Simulation summary

Sr3Ga3Ge2SbO14 in P321, neutral Sb vacancy, Sb-rich
functional: r²SCAN
unrelaxed formation energy: 14.31 eV
change of net moment: 1 μB

Ba3P4 in Fdd2, #43, neutral phosphorus vacancy, 16b position, fractional coordinates (0.1, 0.17, 0.98), phosphorus-rich conditions
functional: r2SCAN+rVV10
unrelaxed formation energy: 1.99 eV

stillwellite-type barium borophosphate, neutral barium vacancy, Ba-rich
functional: r²SCAN
unrelaxed formation energy: 12.20 eV

La6P2Se3S in C2/m, #12, neutral lanthanum vacancy, under La-rich conditions, 4i site with fractional coordinates 0.5, 0, 0.26
functional: r2SCAN+rVV10
unrelaxed formation energy: 3.20 eV

C2H5KN3O4PS in P-1, #2, neutral hydrogen vacancy, under H-rich conditions, 2i site with fractional coordinates 0.46, 0.91, 0.88
functional: r2SCAN+rVV10
unrelaxed formation energy: 3.26 eV
change of net moment: 1 μB

LiSmCu2P2 in P-3m1, #164, neutral phosphorus vacancy, P-rich
functional: r²SCAN
unrelaxed formation energy: 3.55 eV
change of net moment without 4f moments: 0.0 μB

delafossite AgScO2, neutral oxygen vacancy, O-rich
functional: r²SCAN
unrelaxed formation energy: 5.53 eV
change of net moment: 0.0 μB

Bi2Mg4O9 in P-3c1, neutral Bi vacancy, Bi-rich
functional: r²SCAN
unrelaxed formation energy: 10.75 eV
change of net moment: 1 μB

orthorhombic-I HfO2 in Pbca, neutral Hf vacancy, Hf-rich
functional: r²SCAN
unrelaxed formation energy: 18.82 eV
change of net moment: 2 μB